DFT results

Calculations on thallium lead iodide (space group #63) with r²SCAN+rVV10 yield a volume of the unit cell (Z = 4) of 812.2 Å³.
Calculations on K₂MgSnTe₄ (space group #121) with GGA-PBEsol yield a conventional cell volume of 527.5 Å³ and a number of atoms in the cell of 16.
Calculations on Y₂Ru₂Sn (space group #71) with r2SCAN meta-GGA yield a unit cell volume (Z = 2) of 214.7 Å³.
With GGA-PBE, we obtain for sudburyite (PdSb) (space group P63/mmc) a unit cell volume (4 atoms) of 86.31 Å³ and a volume per atom of 21.58 Å³.
Calculations on SiB₂O₅ (space group #152) with r²SCAN+rVV10 yield a unit-cell volume (24 atoms) of 259.2 Å³.
With BEEF-vdW, we obtain for Ta₆MoW₄Co (space group #44) a cell volume of 400.6 Å³ and a number of atoms in the cell of 24.
With MACE-MPA-0 (machine-learned potential), we obtain for ScPtCuAl (space group #216) a unit-cell volume (Z = 4) of 250.2 Å³.
Calculations on alpha-germanium monoselenide with rev-vdW-DF2 yield a unit cell volume (8 atoms) of 188.8 Å³ and a volume per atom of 23.60 Å³.
Calculations on Pt₃SSe₅ (space group #156) with optB88-vdW yield a cell volume of 188.3 Å³, a number of formula units Z of 1 and a volume per atom of 20.92 Å³.
Calculations on MnCo₇ (space group #187) with MEAM (force field) yield a unit-cell volume of 88.82 Å³ and a number of formula units Z of 1.
Calculations on rhombohedral double perovskite Ba₂BiSbO₆ with r2SCAN meta-GGA yield a volume of the unit cell (hexagonal axes, Z = 3) of 471.6 Å³ and a volume per atom of 15.72 Å³.
Calculations on Ni₅Al (space group #59) with GGA-PBEsol yield a unit cell volume (Z = 2) of 128.5 Å³ and a volume per atom of 10.71 Å³.
With r2SCAN meta-GGA, we obtain for AmZrF₆ (space group #67) a unit-cell volume of 449.6 Å³, a number of atoms in the cell of 32 and a volume per atom of 14.05 Å³.
With PBE+D3(BJ), we obtain for Sn₄S₅Se₃ (space group #6) a unit cell volume (12 atoms) of 284.2 Å³.
Calculations on HgInPS (space group #160) with GGA-PBEsol yield a unit cell volume (hexagonal axes) of 304.9 Å³ and a number of formula units Z of 3.
With r2SCAN meta-GGA, we obtain for Ba₃FeMo₂O₉ (space group #123) a cell volume V (Z = 1) of 197.2 Å³.